Calculated properties

Calculations on a nitrogen monovacancy in Ba3Ca2Si2N6 (#15) (8f site at (0.06, 0.45, 0.37), most favorable growth conditions for the defect) with r²SCAN with HSE06 band edges yield a formation energy with Fermi level in mid gap of 0.65 eV.
With r²SCAN+rVV10 with HSE06 band edges, we obtain for interstitial P in Sr3AlP3 (Cmce) (in the growth that favours it most) a formation energy with Fermi level in mid gap of 2.02 eV.
Calculations on Cu vacancy in CaCu2S2 (P-3m1) (in the growth that favours it most) with r²SCAN with HSE06 band edges yield a formation energy with Fermi level in mid gap of -0.34 eV.
Calculations on N vacancy in C6H4CsNO3 (P21/c) (in equilibrium with the phases into which the crystal would decompose) with r²SCAN+rVV10 with HSE06 band edges yield a formation energy with Fermi level in mid gap of 2.07 eV.
Calculations on lithium substituting for calcium in Ca4TiN4 (#2) (most favourable growth environment for this defect, position 2i, (x, y, z) = (0.26, 0.77, 0.52)) with r²SCAN with HSE06 band edges (remark: further charges may be stable) yield a formation energy with Fermi level in mid gap of 1.07 eV.
Calculations on Zn on In's site in In2S3 (I41/amd) (site 8e at 0 0.25 0.2, in the growth that favours it most) with r²SCAN with HSE06 band edges yield a formation energy with Fermi level in mid gap of 0.68 eV.
With r²SCAN with HSE06 band edges, we obtain for a barium monovacancy in Ba2Mg(BO3)2 (#166) (growth conditions most conducive to defect formation) (remark: further charges may be stable) a formation energy with Fermi level in mid gap of -1.50 eV.
With r²SCAN with HSE06 band edges, we obtain for the platinum self-interstitial in Na2PtSe2 (#36) (growth conditions most conducive to defect formation) (remark: further charges may be stable) a formation energy with Fermi level in mid gap of 1.48 eV.
With r²SCAN with HSE06 band edges, we obtain for a scandium monovacancy in Li2ScIO6 (#146) (reservoirs: phases into which the host would decompose) a formation energy with Fermi level in mid gap of 2.36 eV.
With r²SCAN+rVV10 with HSE06 band edges, we obtain for a bismuth monovacancy in Ba4Bi2O (#107) (2a position (0, 0, 0.53), optimal growth conditions for forming this defect) a formation energy with Fermi level in mid gap of 0.08 eV.
Calculations on N on O's site in Ba2TiO4 (P21/c) (site 4e at 0.28 0.01 0.57, in the growth that favours it most) with r²SCAN with HSE06 band edges (remark: further charges may be stable) yield a formation energy with Fermi level in mid gap of 1.59 eV.
With r²SCAN with HSE06 band edges, we obtain for interstitial Li in In2O3 (Pbcn) (in the growth that favours it most) a formation energy with Fermi level in mid gap of 0.01 eV.
With r²SCAN+rVV10 with HSE06 band edges, we obtain for chlorine substituting for sulfur in Ag3NbS4 (#215) (growth conditions most conducive to defect formation) a formation energy with Fermi level in mid gap of 1.70 eV.
With r²SCAN+rVV10 with HSE06 band edges, we obtain for fluorine substituting for selenium in Ge4Se9 (#29) (4a position (0.15, 0.34, 0.48), optimal growth conditions for forming this defect) a formation energy with Fermi level in mid gap of 1.27 eV.
Calculations on hydrogen in an interstitial position in Nb2OF8 (#13) (growth conditions most conducive to defect formation) with r²SCAN+rVV10 with HSE06 band edges yield a formation energy with Fermi level in mid gap of -0.33 eV.
With r²SCAN+rVV10 with HSE06 band edges, we obtain for F on Te's site in BaAl2Te4 (P4/nbm) (in the growth that favours it most) a formation energy with Fermi level in mid gap of 1.41 eV.